Computed values

[r²SCAN] Sr4Ag3Zn (Pmm2): cell volume V (8 atoms) = 253.1 Å³
[EAM (force field)] Mo6W5Ta (No. 71): unit cell volume (Z = 2) = 384.5 Å³
[r²SCAN] Pt3AgO (R-3m): unit cell volume (hexagonal axes, Z = 6) = 433.5 Å³, volume per atom = 14.45 Å³
[r2SCAN+rVV10] Zn2SrBa2P4 (No. 12): unit cell volume = 440.1 Å³, number of formula units Z = 2
[r²SCAN] Sc2TiAl (P4/mmm): volume of the conventional unit cell = 81.04 Å³, number of formula units Z = 1
[r2SCAN0] AlNb4C3 (No. 194): unit cell volume = 204.0 Å³, number of formula units Z = 2
[PET-OMAD-S (machine-learned potential)] Bi2Zn2Ba (No. 164): conventional cell volume = 151.6 Å³, number of atoms in the cell = 5, volume per atom = 30.33 Å³
[PBEsol] TiGeO4 (No. 88): volume of the conventional unit cell = 225.5 Å³, number of atoms in the cell = 24, volume per atom = 9.395 Å³
[HSE06] Cu4Au2Pt (No. 139): conventional cell volume (Z = 2) = 217.5 Å³, volume per atom = 15.54 Å³
[revPBE] TiZrPb2O6 (No. 99) (remark: doubtful: it relaxed to a cell whose proportions differ from the given one's by over 8%): unit cell volume (10 atoms) = 153.2 Å³, volume per atom = 15.32 Å³
[HSE06] VAgBaNaSe4 (No. 82): conventional cell volume = 446.4 Å³, number of atoms in the cell = 16
[r2SCAN+rVV10] PuAg2Br6 (No. 14): volume of the unit cell (18 atoms) = 516.1 Å³, volume per atom = 28.67 Å³